DFT results

formula; symmetry; method; result
Hg2SeS; P-4m2; r2SCAN+rVV10; "solar-weighted absorptance of an optically thick sample 71 %; T_lum (film thickness 10 nm) 52 %; spectral extent of optical hyperbolicity 0.00 eV; interband ε_2 averaged over 800–2500 nm 4.0"
Y3GaC; Pm-3m; r2SCAN; "solar-weighted absorptance of an optically thick sample 54 %; T_lum (film thickness 10 nm) 27 %; interband ε_2 averaged over 800–2500 nm 17"